| Crystal | Space group | Case | Method | Change in total magnetic moment of the cell on adding one Cl atom [μ_B] |
|---|---|---|---|---|
| La3PbSn6 | Cmmm | interstitial Cl | r2SCAN | 0.00 |
| Ti₂HfC₃ | Immm, No. 71 | Clᵢ | r2SCAN | 0.00 |